HSE06 hybrid DFT predicts that SnBa2Te3 [P21/c] has a unit cell volume (24 atoms) of 1004 Å³ and a volume per atom of 41.85 Å³.
r2SCAN meta-GGA gives Sc2SeS [P-6m2] a unit cell volume of 77.28 Å³, a number of formula units Z of 1 and a volume per atom of 19.32 Å³.
r²SCAN+rVV10 gives ThCuKS3 [Cmcm] a unit cell volume of 586.1 Å³ and a number of atoms in the cell of 24.
r2SCAN meta-GGA gives Ca2AsO4Cl [Pbcm] a unit cell volume of 493.8 Å³ and a number of formula units Z of 4.
r2SCAN meta-GGA gives InAuMg [P-62m] a unit cell volume of 181.3 Å³ and a number of atoms in the cell of 9.
MACE-MPA-0 (machine-learned potential) gives SnHgZn2 [Cm] a unit cell volume of 173.5 Å³, a number of atoms in the cell of 8 and a volume per atom of 21.68 Å³.
r²SCANh predicts that Al6Ca4O12Te [I-43m] has a unit cell volume of 765.0 Å³ and a number of formula units Z of 2.
r2SCAN meta-GGA gives Hf2Mo3Zn [R-3m] a unit cell volume (hexagonal axes, Z = 3) of 313.0 Å³.
r²SCAN+rVV10 gives CdI2-type FeBr2 [P-3m1] a unit cell volume of 73.45 Å³ and a number of formula units Z of 1.
PET-OMat-S (machine-learned potential) predicts that Ga2In2Ti2Ca [Imm2] has a unit cell volume (Z = 2) of 284.9 Å³.
PET-OMAD-S (machine-learned potential) gives Ir5RuMoTa [Pmm2] a unit cell volume of 114.8 Å³, a number of atoms in the cell of 8 and a volume per atom of 14.35 Å³.
SevenNet-0 (machine-learned potential) predicts that VLu2AsS8 [I-4m2] has a unit cell volume (24 atoms) of 576.7 Å³.
r2SCAN meta-GGA predicts that Ga2CdSiO6 [C2/c] has a unit cell volume (Z = 4) of 491.2 Å³.
SCAN+rVV10 gives ZnInAgSiTe4 [I-4] a unit cell volume (Z = 2) of 517.8 Å³ and a volume per atom of 32.36 Å³.
r2SCAN meta-GGA predicts that TiSi2N4 [Pbca] has a unit cell volume (56 atoms) of 585.2 Å³ and a volume per atom of 10.45 Å³.
r2SCAN meta-GGA gives NbBBi [Cmcm] a unit cell volume (Z = 4) of 220.9 Å³.